Calculated properties

formula & theory & remark & E$_{c}$(film) - E$_{c}$(substrate) [eV] \\
\hline
F-43m CdSe(100) on F-43m CdS(100), fit 2 & r²SCAN+rVV10 with dielectric-dependent hybrid r²SCAN band edges & this method missed its lab check & -0.22 \\
AlAs(110)/Si(110) heterojunction & r²SCAN+rVV10 & this method missed its lab check & 0.35 \\